Simulation summary

formula, space group, functional, remark, result
tetragonal Ag2ZnGeTe4, I-4, r²SCAN, -, density ρ 5.87 g cm⁻³; signed distance to the hull of all other phases (positive above) -11 meV per atom; cohesive energy 2.74 eV atom⁻¹
tetragonal MnScTiO5, P4mm, r2SCAN+U, -, density ρ 3.59 g cm⁻³; signed distance to the hull of all other phases (positive above) 256 meV per atom; N(E_F) 0.27 per eV per atom
orthorhombic Y3Fe2Si4, Amm2, r²SCAN, -, density ρ 4.93 g cm⁻³; signed distance to the hull of all other phases (positive above) 73 meV per atom; cohesive energy 5.13 eV atom⁻¹; N(E_F) 0.44 per eV per atom
monoclinic C10H8Br2CdN2, C2/c, r2SCAN+rVV10, -, density ρ 2.57 g cm⁻³
hexagonal La7Co3, P63mc, r²SCAN, -, density ρ 7.00 g cm⁻³
monoclinic Li2GeSe3, P21/c, r2SCAN+rVV10, -, density ρ 3.74 g cm⁻³; signed distance to the hull of all other phases (positive above) 29 meV per atom; cohesive energy 3.43 eV atom⁻¹
orthorhombic Ba2VSe4, Pnma, r²SCAN, -, density ρ 5.00 g cm⁻³; signed distance to the hull of all other phases (positive above) 12 meV per atom; cohesive energy 4.43 eV atom⁻¹; N(E_F) 0.23 per eV per atom
rhombohedral Co3MoN4, R3m, r²SCAN, -, density ρ 7.34 g cm⁻³; signed distance to the hull of all other phases (positive above) 144 meV per atom; cohesive energy 4.91 eV atom⁻¹; N(E_F) 0.19 per eV per atom
tetragonal PdNi2In, P4/mmm, PBEsol, -, density ρ 10.32 g cm⁻³; nearest-neighbor distance averaged over all atoms 2.668 angstrom; a 3.828 angstrom; cell parameter along the c axis 3.717 angstrom; mean bond length between the In site and its 12 nearest neighbours 2.681 angstrom
HfZnBi, I4/mmm, r²SCAN, -, density ρ 11.20 g cm⁻³; nearest-neighbor distance averaged over all atoms 2.915 angstrom; a 4.344 angstrom; cell parameter along the c axis 14.24 angstrom; mean bond length between the Hf site and its 12 nearest neighbours 3.037 angstrom
monoclinic calcium metavanadate, C2/m, r²SCAN, -, density ρ 3.10 g cm⁻³; signed distance to the hull of all other phases (positive above) -15 meV per atom; cohesive energy 5.97 eV atom⁻¹
monoclinic CuCrTiO4, C2/m, r2SCAN+U, -, density ρ 4.97 g cm⁻³
orthorhombic Ti3V2Mo, Cmmm, r²SCAN, not the ground state; doubtful, density ρ 6.139 g cm⁻³; nearest-neighbor distance averaged over all atoms 2.656 angstrom; a 4.298 angstrom; b 13.56 angstrom; cell parameter along the c axis 3.169 angstrom; mean V–neighbor distance (8 nearest neighbors) 2.709 angstrom
melt-quenched amorphous Si0.6Sr0.4O1.01N0.39, -, a learned potential, -, density ρ 3.493 g cm⁻³; number of atoms per unit volume 68.722 atoms/nm³; mean coordination number (CN) of cations 5.176
tetragonal OsGeSi, P4mm, PBEsol, -, density ρ 10.50 g cm⁻³; signed distance to the hull of all other phases (positive above) 203 meV per atom; N(E_F) 0.183 per eV per atom
orthorhombic Cd6BeCoCr16S32, Pmm2, r²SCAN, -, density ρ 4.11 g cm⁻³; signed distance to the hull of all other phases (positive above) 8 meV per atom; cohesive energy 3.96 eV atom⁻¹